{"formula": "Pt2Si3", "sg": "P63/mmc", "case": "uniaxial strain ε = +1% along [11-20]", "xc": "LDA (VWN)", "DOS within ~0.2 eV of E_F [states/eV per atom]": 0.304}
{"formula": "CaAg2La", "sg": "Fm-3m", "xc": "HSE06 hybrid DFT", "DOS within ~0.2 eV of E_F [states/eV per atom]": 0.749, "⟨v_F⟩ [10⁵ m/s]": 4.973}
{"formula": "Rb2CrF4", "sg": "I4/mmm", "xc": "r2SCAN meta-GGA", "DOS within ~0.2 eV of E_F [states/eV per atom]": 0.110, "spin polarisation in the vicinity of the Fermi level [%]": 100}
{"formula": "Ta4WMoPt2", "sg": "Amm2", "xc": "AM05", "DOS within ~0.2 eV of E_F [states/eV per atom]": 0.749}
{"formula": "B2 IrAl", "case": "uniaxial strain ε = -1.5% along [001]", "xc": "HSE06 hybrid DFT", "DOS within ~0.2 eV of E_F [states/eV per atom]": 0.146, "E(ε) − E(0) [meV per atom]": 3.660, "stress along the uniaxial loading direction (positive for tension) [GPa]": -5.782}
{"formula": "SnSb3", "sg": "R-3m", "case": "uniaxial strain ε = -2% along [11-20]", "xc": "r2SCAN meta-GGA", "DOS within ~0.2 eV of E_F [states/eV per atom]": 0.290, "E(ε) − E(0) [meV per atom]": 2.529, "stress along the uniaxial loading direction (positive for tension) [GPa]": -1.357}
{"formula": "Nb6FePd", "sg": "Pm-3", "xc": "r2SCAN+rVV10", "DOS within ~0.2 eV of E_F [states/eV per atom]": 0.715}
{"formula": "RbLiHgF6", "sg": "P312", "xc": "TPSS", "DOS within ~0.2 eV of E_F [states/eV per atom]": 1.112}
{"formula": "η-AuSn4", "sg": "Ccce", "case": "+0.8% (010) biaxial strain", "xc": "HSE06 hybrid DFT", "DOS within ~0.2 eV of E_F [states/eV per atom]": 0.394, "E(ε) − E(0) [meV per atom]": 0.459, "mean in-plane stress σ_∥ (positive = tensile) [GPa]": 0.573}
{"formula": "MgIrZn", "sg": "Amm2", "xc": "DFT-LDA", "DOS within ~0.2 eV of E_F [states/eV per atom]": 0.250}
{"formula": "PtPbBiO6", "sg": "P312", "xc": "BLYP", "DOS within ~0.2 eV of E_F [states/eV per atom]": 0.638, "modulus of rigidity (Hill average) [GPa]": 33.07, "modulus of elasticity (Hill average) [GPa]": 85.30, "C11 [GPa]": 154.1, "C12 [GPa]": 79.32, "C13 [GPa]": 43.57}
{"formula": "Zr4CN3 (110)", "sg": "P4/mmm", "case": "9.2 Å thick", "xc": "r2SCAN meta-GGA", "DOS within ~0.2 eV of E_F [states/eV per atom]": 0.273}
{"formula": "CoNi2Ga", "sg": "P4/mmm", "case": "-3% uniaxial strain along [001], other dimensions held", "xc": "r2SCAN+rVV10", "DOS within ~0.2 eV of E_F [states/eV per atom]": 0.575, "⟨v_F⟩ [10⁵ m/s]": 2.935, "spin polarisation in the vicinity of the Fermi level [%]": -64.41, "largest on-site spin moment [μ_B]": 1.763, "E(ε) − E(0) [meV per atom]": 9.047, "stress along the uniaxial loading direction (positive for tension) [GPa]": -8.825}
{"formula": "HfNbMo2C4", "sg": "Pmm2", "xc": "r2SCAN meta-GGA", "DOS within ~0.2 eV of E_F [states/eV per atom]": 0.433}
{"formula": "Au4CuAl", "sg": "Cmmm", "xc": "SCAN+rVV10", "DOS within ~0.2 eV of E_F [states/eV per atom]": 0.298}
{"formula": "CaAuZn2Ga", "sg": "I4mm", "xc": "PBEsol+D3(BJ)", "DOS within ~0.2 eV of E_F [states/eV per atom]": 0.433}
{"formula": "Ti2GaN", "sg": "P63/mmc", "case": "+0.75% uniaxial strain along [0001]", "xc": "DFT (PBEsol)", "DOS within ~0.2 eV of E_F [states/eV per atom]": 0.408, "E(ε) − E(0) [meV per atom]": 0.524, "stress along the uniaxial loading direction (positive for tension) [GPa]": 1.817}
{"formula": "AlB2-type TiB2", "sg": "P6/mmm", "case": "-1.5% uniaxial strain along [11-20]", "xc": "r2SCAN+rVV10", "DOS within ~0.2 eV of E_F [states/eV per atom]": 0.130, "E(ε) − E(0) [meV per atom]": 4.125, "stress along the uniaxial loading direction (positive for tension) [GPa]": -10.21}
{"formula": "MnP-type NiSi", "xc": "WC", "DOS within ~0.2 eV of E_F [states/eV per atom]": 0.273}
{"formula": "ZnSnBi2", "sg": "I-42d", "case": "uniaxial strain ε = -0.75% along [001]", "xc": "r2SCAN+SOC", "DOS within ~0.2 eV of E_F [states/eV per atom]": 0.114, "E(ε) − E(0) [meV per atom]": 0.197, "stress along the uniaxial loading direction (positive for tension) [GPa]": -0.239}
{"formula": "CaLaPd", "sg": "I4mm", "xc": "rMS-RPBEl", "DOS within ~0.2 eV of E_F [states/eV per atom]": 1.028, "⟨v_F⟩ [10⁵ m/s]": 3.115}
{"formula": "L12 AuCu3", "sg": "Pm-3m", "case": "+2.4% shear strain between [001] and [110]", "xc": "r2SCAN meta-GGA", "DOS within ~0.2 eV of E_F [states/eV per atom]": 0.283, "⟨v_F⟩ [10⁵ m/s]": 9.083, "E(ε) − E(0) [meV per atom]": 1.150, "shear stress [GPa]": 1.508}
{"formula": "ordered Sn0.5Ge0.5", "sg": "P-6m2", "xc": "LDA (VWN)", "DOS within ~0.2 eV of E_F [states/eV per atom]": 0.062}
{"formula": "MnPt2Al", "case": "slab cut parallel to the (110) plane, thickness ~12 Å, Zn replacing the outermost Al atoms", "xc": "DFT (PBEsol)", "DOS within ~0.2 eV of E_F [states/eV per atom]": 0.460, "spin polarisation in the vicinity of the Fermi level [%]": -25.79, "largest on-site spin moment [μ_B]": 4.144}
{"formula": "CsCl-type PdIn", "case": "uniaxial strain ε = -1.6% along [110]", "xc": "r2SCAN meta-GGA", "DOS within ~0.2 eV of E_F [states/eV per atom]": 0.308, "⟨v_F⟩ [10⁵ m/s]": 11.23, "E(ε) − E(0) [meV per atom]": 1.061, "stress along the uniaxial loading direction (positive for tension) [GPa]": -1.661}
{"formula": "RuCu2Al2", "sg": "P3m1", "xc": "TASK", "DOS within ~0.2 eV of E_F [states/eV per atom]": 0.408}
{"formula": "WTi2O6", "case": "slab cut parallel to the (10-10) plane, film thickness ~13 Å, plane indexed on the ordered lattice", "xc": "DFT (PBEsol)", "DOS within ~0.2 eV of E_F [states/eV per atom]": 0.567, "largest on-site spin moment [μ_B]": 0.000}
{"formula": "Fe2Co5Ni", "sg": "I4/mmm", "xc": "DFT-LDA", "DOS within ~0.2 eV of E_F [states/eV per atom]": 1.338, "spin polarisation in the vicinity of the Fermi level [%]": -16.51, "modulus of rigidity (Hill average) [GPa]": 113.8, "modulus of elasticity (Hill average) [GPa]": 292.1, "C11 [GPa]": 408.4, "C12 [GPa]": 80.29}
{"formula": "ZrNi3Ge2Si2", "sg": "Pm", "case": "shear strain of +3.6% between the [010] and [100] directions", "xc": "r2SCAN meta-GGA", "DOS within ~0.2 eV of E_F [states/eV per atom]": 0.367, "E(ε) − E(0) [meV per atom]": 3.467, "shear stress [GPa]": 2.150}
{"formula": "TiNiSi", "sg": "C2/m", "xc": "r2SCAN+rVV10", "DOS within ~0.2 eV of E_F [states/eV per atom]": 0.677}
{"formula": "TaPtCu2", "sg": "Pmmn", "xc": "DFT-LDA", "DOS within ~0.2 eV of E_F [states/eV per atom]": 0.446}
{"formula": "NbW7", "sg": "P4/mmm", "xc": "HISS+SOC", "DOS within ~0.2 eV of E_F [states/eV per atom]": 0.217}